Computed values

Compound & Space group & Case & Functional & Remark & Result \\
\hline
MgCu₃Zn₂ intermetallic & - & (101̄0)-oriented slab, about 11 Å thick, with Ag for the outermost Cu & DFT (PBEsol) & - & calculated energy band gap 0.00 eV \\
AuAgTe4 & P2/c & - & hybrid DFT (HSE06) & doubtful: it includes the strain energy of another functional's geometry & formation enthalpy -0.10 eV atom⁻¹ \\
Pt₄AuSe₈ (platinum gold selenide) & F4̄3m, No. 216 & - & DFT (r2SCAN) & - & interband contribution to ε2 at 0.5 eV 5.2; interband contribution to ε2 at 0.75 eV 6.0; interband contribution to ε2 at 1 eV 4.8; interband contribution to ε2 at 1.25 eV 9.7; interband contribution to ε2 at 1.5 eV 14; interband contribution to ε2 at 2 eV 12 \\
GeS (germanium(II) sulfide) & R3m, No. 160 & - & r2SCAN+rVV10 & - & average volume of germanium atoms by Bader partitioning 17.4 Å³; average volume of sulfur atoms by Bader partitioning 23.7 Å³ \\